Calculated properties

With r2SCAN+rVV10, we obtain for Sn₄Pb₂Ca₃ (Cmmm, orthorhombic) a density of 6.78 g/cc, a cohesive energy per atom of 3.46 eV per atom and a N(E_F) of 0.376 per eV per atom.